DFT results

| crystal | theory | remark | electron barrier height [eV] | hole barrier height [eV] |
|---|---|---|---|---|
| film of GdSi on ZnSe (001) | r²SCAN with HSE06 band edges | this method failed a lab check: a barrier's change between two contacts on one III–V crystal; this method failed a lab check: a barrier's change between two nitrides or other such compounds on Si or Ge; 4f levels left out | 0.566 | 1.72 |
| WS2 (0001) [P63/mmc] with an ErAs (100) [Fm-3m] overlayer | r²SCAN+rVV10 with HSE06 band edges | this method failed a lab check: a barrier's change between two metals on one substrate; 4f levels left out | 0.25 | 1.26 |
| InGaZnO4 (11-20) [R3m] with a Na (110) [Im-3m] overlayer | r²SCAN+rVV10 with HSE06 band edges | this method failed a lab check: a barrier's change between two metals on one substrate | -0.30 | 3.29 |
| HfRh on diamond(001) | r²SCAN with HSE06 band edges | this method failed its lab check | 4.04 | 1.26 |